Simulation summary

Within r2SCAN+U, Ac1 Co1 O6 Rh1 (space group P312) is found to have a m_h* (ab plane) of 1.8 mₑ and a c-axis hole mass m_h,c of 28 mₑ.
Within SevenNet-0 (machine-learned potential), Bi1 C1 Zr6 (space group R-3) (on the lattice of Zr6CSb) is found to have an elastic constant C44 of 10.64 GPa, a ν (Hill average) of 0.414, a polycrystalline longitudinal sound velocity of 3.586 km s⁻¹, a v_t (polycrystal) of 1.370 km s⁻¹ and a Debye temperature Θ_D from the average sound velocity of 167.3 K.
A (1 1 0)-oriented surface of Al1 Ga1 O4 Zn1 (space group Imma) (terminated by half a plane of Zn over 2 O, from the bulk band edges) was studied in r2SCAN, where its surface electron affinity (EA) equals 2.90 eV.
Al1 Ba2 Sc1 Se5 (space group Cmc2_1) (at 600 K) was studied in r2SCAN+rVV10, where its percentage ratio of third-order to harmonic forces under classical thermal sampling equals 27, its percentage contribution of four-phonon processes to the scattering of heat-carrying phonons equals 13 and its percentage of lattice thermal conductivity from wave-like tunnelling equals 17.
Hf1 Ni1 Rh1 Sn1 (space group F-43m) was studied in r2SCAN, where its calculated E_g^SOC equals 0.00 eV.
Bi1 In1 (space group P4/nmm) was studied in r2SCAN, where its intrinsic resistivity at 300 K equals 48.0 micro-ohm cm. When it is measured, the resistivity is 100 μΩ cm.
Within r2SCAN+rVV10 with HSE06 band edges, interstitial Al in Al2 As3 In1 (space group Cc) (remark: further charges may be stable) is found to have a zero-phonon line for electron capture in charge state +3 of 1.18 eV, a reorganization energy for electron capture by the q = +3 defect of 0.09 eV, an emission maximum assuming radiative electron capture by a center of charge +3 of 1.08 eV and a free-to-bound emission linewidth at 300 K (electron capture in charge state +3) of 0.16 eV.
Within DD-RSH-CAM, hexagonal WO3 (space group P6/mmm) is found to have a calculated band gap E_g of 1.96 eV. In the lab, WO3 (hexagonal, P6/mmm) shows an optical gap of 3.17 eV (nanostructure, hydrothermal nanosheet film grown with 20% ethanol, UV-Vis Tauc plot).
A (1 1 0)-oriented surface of Al2 Ge1 Se1 (space group I-42d) was studied in r2SCAN, where its E_surf equals 0.73 J m⁻².
Within r2SCAN+rVV10, Br1 Cl1 I1 O1 Ta1 (space group C2/m) is found to have a zz component of the Br electric-field-gradient tensor in its principal axis system of -26.7 ×10²¹ V/m², a bromine electric field gradient (EFG) asymmetry parameter of 0.24, a magnitude of e²qQ/h at the Br site of 199 MHz, a position of the highest-frequency peak in the bromine NQR spectrum of 101 MHz, a zz component of the Cl electric-field-gradient tensor in its principal axis system of 7.56 ×10²¹ V/m² and a chlorine electric field gradient (EFG) asymmetry parameter of 0.77.
orthorhombic antiperovskite Ca3GeO (space group Pnma) was studied in HSE06 + spin-orbit coupling, where its Seebeck coefficient along a at zero doping and T = 900 K equals 16 μV/K.
Within HSE06, Br2 O2 Pb2 Zn1 (space group C2/m) is found to have a calculated band gap of the monolayer of 3.94 eV.
Ca2 Pb1 Se4 Sr1 (space group P2/m) was studied in r2SCAN, where its mean separation ⟨d⟩ between selenium and its 6 closest neighbors equals 3.046 Å.
Hole carriers in Hf1 Se6 Zr2 (space group P-3m1) was studied in r2SCAN + spin-orbit coupling (remark: The undoped crystal's own electrons and holes change the coefficient by 10 μV/K or more up to 10¹⁸ per cm³ at 600 K and up to 10¹⁹ at 900 K, and the second set's often at heavier doping and lower temperature too. Those values hang on the gap, and on giving electrons and holes the same relaxation time. r2SCAN usually makes a gap too narrow. HSE06 gives these bands a gap of 0.82 eV), where its S (900 K, doping 1e+18 cm⁻³) equals 27 μV/K, its S (900 K, doping 1e+19 cm⁻³) equals 196 μV/K, its S (900 K, doping 1e+20 cm⁻³) equals 244 μV/K and its S (900 K, doping 1e+21 cm⁻³) equals 86 μV/K.
trigonal HfTe2(0001) grown on tetragonal ZnP2(001) was studied in r2SCAN+rVV10, where its shortest nearest-neighbor distance across the interface equals 2.88 Å and its interfacial dipole energy equals 0.0178 eV.
Within r2SCAN, Er1 Ni2 Si2 (space group I4/mmm) is found to have a formation energy of -0.88 eV atom⁻¹.